* ScAgGe2 (#129): r2SCAN atomic volume 18.1 Å^3/atom